First-principles data

When La₂InN₃ (space group C2/c, monoclinic) is calculated with r2SCAN, the stiffness coefficient c44 is 58.3 GPa, the stiffness coefficient c55 is 57.5 GPa, the stiffness coefficient c66 is 48.2 GPa, the stiffness coefficient c15 is -6.2 GPa, the stiffness coefficient c25 is -9.7 GPa and the stiffness coefficient c35 is 20.2 GPa. We ran r2SCAN on Y₄Se₇ (space group P4̄2m, tetragonal) and found that its stiffness coefficient c11 is 130 GPa, its stiffness coefficient c12 is 46.6 GPa, its stiffness coefficient c13 is 47.0 GPa, its stiffness coefficient c33 is 141 GPa, its stiffness coefficient c44 is 36.9 GPa and its stiffness coefficient c66 is 44.0 GPa. When SrNbP (space group P4/nmm, tetragonal) is calculated with r2SCAN+rVV10, the stiffness coefficient c11 is 112 GPa, the stiffness coefficient c12 is 79.3 GPa, the stiffness coefficient c13 is 13.3 GPa, the stiffness coefficient c33 is 51.1 GPa, the stiffness coefficient c44 is 10.7 GPa and the stiffness coefficient c66 is 66.8 GPa. We ran r2SCAN+rVV10 on CoN₂F₂ (space group P3̄m1, trigonal) and found that its stiffness coefficient c11 is 92.2 GPa, its stiffness coefficient c12 is 35.9 GPa, its stiffness coefficient c13 is 14.5 GPa, its stiffness coefficient c33 is 22.0 GPa, its stiffness coefficient c44 is 0.6 GPa and its stiffness coefficient c14 is 0.1 GPa.